| Formula | Space group | Functional | Volume of the unit cell (Z = 2) [Å³] | Volume per atom [Å³] |
|---|---|---|---|---|
| silver gold gallium fluoride (Ag₂AuGaF₆) | #12 | r2SCAN+SOC | 279.7 | 13.99 |